DFT results

Cd3IrO6 in R-3 by r2SCAN → volume 13.3 Å^3/atom